PBEsol run on orthorhombic ordered AlAs0.6Sb0.4 [Imm2, orthorhombic] finished: volume of the conventional unit cell = 506.3 Å³, number of atoms in the cell = 20
PBEsol run on Ce3ZrO8 [C2/m] finished: volume of the conventional unit cell = 300.6 Å³, number of atoms in the cell = 24
PBEsol run on monoclinic Ti4PdNi3Si4 [Pm, monoclinic] finished: volume of the conventional unit cell = 158.6 Å³, number of atoms in the cell = 12, volume per atom = 13.22 Å³
r2SCAN+rVV10 run on trigonal GaSiPS [P3m1, trigonal] finished: volume of the conventional unit cell = 84.96 Å³, number of formula units Z = 1
r2SCAN run on trigonal ordered CdBe3S2.5Te1.5 [P3m1, trigonal] finished: volume of the conventional unit cell = 320.7 Å³, number of atoms in the cell = 16, volume per atom = 20.04 Å³
PBEsol+D3(BJ) run on tetragonal ordered Sn0.5Si0.5O2 [I-4, tetragonal] finished: volume of the conventional unit cell = 202.0 Å³, number of atoms in the cell = 12
PET-OMAD-S (machine-learned potential) run on SrCa4La3 [Im-3m] finished: volume of the conventional unit cell (16 atoms) = 624.5 Å³
r2SCAN run on rhombohedral Hf2W3Ru [R-3m, rhombohedral] finished: volume of the conventional unit cell (hexagonal axes, Z = 3) = 317.9 Å³
HSE06 run on orthorhombic InAl2As2Sb [Imm2, orthorhombic] finished: volume of the conventional unit cell = 319.8 Å³, number of formula units Z = 2
r2SCAN run on K2NaRbAg2Bi2 [Pm] finished: volume of the conventional unit cell (8 atoms) = 278.5 Å³
RPBE run on orthorhombic La3CuO2S3 [Pnma, orthorhombic] finished: volume of the conventional unit cell (Z = 4) = 722.5 Å³
AM05 run on monoclinic SnGe3SSe3 [Pm, monoclinic] finished: volume of the conventional unit cell = 187.3 Å³, number of formula units Z = 1
r2SCAN+rVV10 run on AlB2-type NbB2 [P6/mmm] finished: volume of the conventional unit cell (3 atoms) = 27.60 Å³, volume per atom = 9.200 Å³
mBEEF run on orthorhombic WRuIrCo [Pmmm, orthorhombic] finished: volume of the conventional unit cell = 52.01 Å³, number of formula units Z = 1
PBEsol run on rhombohedral HfGeO4 (hafnium germanate) [R-3m, rhombohedral] finished: volume of the conventional unit cell (hexagonal axes) = 903.9 Å³, number of formula units Z = 6
PBE run on zinc-blende SiGe [F-43m] finished: volume of the conventional unit cell = 176.8 Å³, number of formula units Z = 4, volume per atom = 22.10 Å³